Simulation summary

When Ni5BaSb2 in Immm is calculated with r2SCAN, the minimum Ni–Ni interatomic distance is 2.34 Å, the distance between the nearest nickel and antimony atoms is 2.45 Å and the distance between the nearest barium and nickel atoms is 3.23 Å.

When Pd4NiCr in C2/m is calculated with r2SCAN, the distance between the nearest nickel and palladium atoms is 2.66 Å and the distance between the nearest chromium and palladium atoms is 2.67 Å.

When ZrHfCTe in P-3m1 is calculated with r2SCAN, the distance between the nearest hafnium and carbon atoms is 2.34 Å, the distance between the nearest zirconium and carbon atoms is 2.36 Å and the distance between the nearest hafnium and tellurium atoms is 2.94 Å.

When RuY3 in Pnma is calculated with r2SCAN, the distance between the nearest yttrium and ruthenium atoms is 2.70 Å.

We ran r²SCAN+rVV10 on C8H4IMnO3 in P212121 and found that its distance between the nearest hydrogen and carbon atoms is 1.08 Å, its distance between the nearest carbon and oxygen atoms is 1.15 Å, its minimum C–C interatomic distance is 1.42 Å, its distance between the nearest manganese and carbon atoms is 1.76 Å and its distance between the nearest carbon and iodine atoms is 2.08 Å.

We ran r²SCAN+rVV10 on Ca2O3H2 in P-3m1 and found that its distance between the nearest oxygen and hydrogen atoms is 0.96 Å and its distance between the nearest calcium and oxygen atoms is 2.32 Å.

We ran r2SCAN on Pd3MgCs2F12 in R-3m and found that its distance between the nearest magnesium and fluorine atoms is 1.97 Å, its distance between the nearest palladium and fluorine atoms is 2.00 Å and its distance between the nearest cesium and fluorine atoms is 3.21 Å.

We ran r²SCAN+U on WCrLaO6 in P-31c and found that its distance between the nearest tungsten and oxygen atoms is 1.92 Å, its distance between the nearest chromium and oxygen atoms is 1.98 Å and its distance between the nearest lanthanum and oxygen atoms is 2.45 Å.

When GaTi5Si2 in I4/mcm is calculated with r2SCAN, the minimum Si–Si interatomic distance is 2.42 Å, the distance between the nearest titanium and silicon atoms is 2.57 Å and the distance between the nearest titanium and gallium atoms is 2.73 Å.

When K2Mn2C12O12·2H2O in P21/c is calculated with r²SCAN+rVV10, the distance between the nearest hydrogen and oxygen atoms is 0.97 Å, the distance between the nearest carbon and oxygen atoms is 1.24 Å, the minimum C–C interatomic distance is 1.39 Å, the distance between the nearest manganese and oxygen atoms is 2.06 Å and the distance between the nearest potassium and oxygen atoms is 2.68 Å.

When SnPtPdRh in F-43m is calculated with r2SCAN, the distance between the nearest palladium and platinum atoms is 2.74 Å, the distance between the nearest rhodium and palladium atoms is 2.74 Å and the distance between the nearest rhodium and tin atoms is 2.74 Å.

When MnNbHf2 in P4/mmm is calculated with r2SCAN, the distance between the nearest hafnium and manganese atoms is 2.91 Å and the distance between the nearest hafnium and niobium atoms is 2.93 Å.

We ran r²SCAN+rVV10 on C15H17AuBrN5 in P-1 and found that its distance between the nearest carbon and hydrogen atoms is 1.08 Å, its distance between the nearest carbon and nitrogen atoms is 1.33 Å, its distance between the nearest gold and carbon atoms is 2.01 Å and its distance between the nearest hydrogen and bromine atoms is 2.56 Å.

We ran r2SCAN on VAgCaO4 in Pnma and found that its distance between the nearest vanadium and oxygen atoms is 1.69 Å, its distance between the nearest silver and oxygen atoms is 2.23 Å and its distance between the nearest calcium and oxygen atoms is 2.35 Å.

We ran r²SCAN+U+rVV10 on CoSn2F6·6H2O in P-1 and found that its distance between the nearest oxygen and hydrogen atoms is 0.98 Å, its distance between the nearest hydrogen and fluorine atoms is 1.62 Å, its distance between the nearest cobalt and oxygen atoms is 2.05 Å and its distance between the nearest tin and fluorine atoms is 2.07 Å.

When NpU2K2S6 in C2/m is calculated with r²SCAN+rVV10, the distance between the nearest uranium and sulfur atoms is 2.75 Å, the distance between the nearest neptunium and sulfur atoms is 2.80 Å and the distance between the nearest potassium and sulfur atoms is 3.20 Å.